Simulation summary

When TaBr2F2 (space group Pc) is calculated with HSE, the calculated least direct gap is 1.94 eV.